Calculated properties

crystal & space group & system & functional & remark & result \\
\hline
BaCuCr2O8 & P-1 & - & DFT-HSE06 & - & theoretical band gap 3.17 eV \\
CaNbNO2 & P4mm & - & DFT-PBEsol & - & lowest optical phonon at the zone centre (negative if imaginary) 124.0 cm⁻¹; mean electronic relative permittivity 5.398; long-wavelength refractive index (mean over directions) 2.323 \\
NaEuPd4 & F-43m & - & DFT-r2SCAN & - & nearest neighbours (Pd–Pd) 2.70 Å; nearest neighbours (Eu–Pd) 3.17 Å; nearest neighbours (Na–Pd) 3.17 Å \\
Zr4AsSe5 & C2/m & - & DFT-r2SCAN & - & formation energy -1.50 eV/atom \\
Ag2Ga2TeS3 & C2 & - & DFT-PBEsol & - & formation energy -0.43 eV/atom \\
O-In-Ga-Zn glass (14.3 at.% In, 14.3 at.% Ga and 14.3 at.% Zn, balance O) & - & platinum at an interstitial site (Pt$_\text{i}$) & DFT-HSE06 & this method failed its lab check; a learned potential made the glass & standard deviation over sites of the transition level above valence band (+3/+2) 0.22 eV; standard deviation over sites of the transition level above valence band (+1/0) 0.29 eV; standard deviation over sites of the transition level above valence band (+2/0) 0.27 eV \\
Zr2VAg & P4/mmm & - & DFT-r2SCAN & - & absorption of a small sphere in water (400 to 700 nm) 13 μm²/μm³; absorption of a small sphere in water (700 to 1350 nm) 5.3 μm²/μm³ \\
Sr2ZnAs2 & Cmc21 & at 600 K & r2SCAN+rVV10 & - & lattice thermal conductivity within one 100 nm grain (a) 1.0 W/(m K); lattice thermal conductivity within one 100 nm grain (b) 0.51 W/(m K); lattice thermal conductivity within one 100 nm grain (c) 0.74 W/(m K) \\